Calculations on LaNbO3(TeO3) (P-1, #2) with r2SCAN yield a distance to the convex hull of 0.0 meV/atom, a cohesive energy per atom of 5.95 eV per atom, a density ρ of 5.78 g/cc and an energy of formation including the spin-orbit interaction of -2.646 eV per atom.
Calculations on K2ZnTiSe4 (I-4, #82) with r2SCAN+rVV10 yield a distance to the convex hull of 71 meV/atom, a cohesive energy per atom of 3.63 eV per atom and a density ρ of 3.61 g/cc.
With r2SCAN+rVV10, we obtain for ZrSe2S (P21/m, #11) a distance to the convex hull of 40 meV/atom, a cohesive energy per atom of 4.91 eV per atom and a density ρ of 5.08 g/cc.
With r2SCAN, we obtain for La3CrWO6S3 (P63/m, #176) a distance to the convex hull of 0.0 meV/atom, a cohesive energy per atom of 6.33 eV per atom, a density ρ of 6.53 g/cc and an energy of formation including the spin-orbit interaction of -2.815 eV per atom.
Calculations on Fr5CuO2Se (P4/mmm, #123) with r2SCAN+rVV10 yield a distance to the convex hull of 12 meV/atom, a density ρ of 6.34 g/cc and an energy of formation including the spin-orbit interaction of -1.152 eV per atom.
Calculations on I3Cl (Cmc21, #36) with r2SCAN+rVV10 yield a distance to the convex hull of 81 meV/atom, a cohesive energy per atom of 1.47 eV per atom, a density ρ of 3.70 g/cc and an energy of formation including the spin-orbit interaction of -0.062 eV per atom.
With r2SCAN+U, we obtain for CoMnO3 (R-3, #148) a distance to the convex hull of 0.0 meV/atom and a density ρ of 5.55 g/cc.
With r2SCAN+rVV10, we obtain for C8H12FeN2O4S (Pmc21, #26) a distance to the convex hull of 163 meV/atom, a cohesive energy per atom of 4.66 eV per atom and a density ρ of 1.90 g/cc.
With r2SCAN+rVV10, we obtain for Rb2Th2Se5 (Cmce, #64) a distance to the convex hull of 4 meV/atom, a cohesive energy per atom of 5.00 eV per atom, a density ρ of 6.21 g/cc and an energy of formation including the spin-orbit interaction of -1.898 eV per atom.
Calculations on AgCd3PS6 (Cc, #9) with r2SCAN yield a distance to the convex hull of 1 meV/atom, a cohesive energy per atom of 3.04 eV per atom and a density ρ of 4.33 g/cc.
With r2SCAN, we obtain for LaAsS3 (Pna21) a distance to the convex hull of 39 meV/atom, a cohesive energy per atom of 4.46 eV per atom and a density ρ of 4.30 g/cc.
Calculations on Ca2RuP4 (Pbca, #61) with r2SCAN yield a distance to the convex hull of 67 meV/atom, a cohesive energy per atom of 4.39 eV per atom and a density ρ of 3.74 g/cc.
Calculations on C12H8O3 (P-1, #2) with r2SCAN+rVV10 yield a distance to the convex hull of 227 meV/atom, a cohesive energy per atom of 5.43 eV per atom and a density ρ of 1.56 g/cc.
With r2SCAN+rVV10, we obtain for NaPaBrCl4 (C2/m) a distance to the convex hull of 78 meV/atom, a cohesive energy per atom of 4.18 eV per atom, a density ρ of 3.40 g/cc and an energy of formation including the spin-orbit interaction of -2.074 eV per atom.
Calculations on KNaOsO4 (I-4) with r2SCAN yield a distance to the convex hull of 98 meV/atom, a cohesive energy per atom of 4.51 eV per atom, a density ρ of 3.90 g/cc and an energy of formation including the spin-orbit interaction of -1.457 eV per atom.
Calculations on CsCuSc2S4 (Cmcm) with r2SCAN yield a distance to the convex hull of 66 meV/atom, a cohesive energy per atom of 4.76 eV per atom and a density ρ of 3.94 g/cc.